Computed values

| formula | space group | functional | total spin moment per formula unit [μB] |
|---|---|---|---|
| NaCN2H | Pbcm | PBE0 | 0.00 |